* ZnO(1 1 0) slab in F-43m, No. 216, 11.3 Å film: PBEsol VBM depth below vacuum 6.0 eV; vs measured: ZnO (P63mc): surface ionisation energy = 7.82 eV (photothreshold)
* Li2PtF6 in P42/mnm, (001) surface, 18.3 Å film: HSE06@PBE VBM depth below vacuum 8.5 eV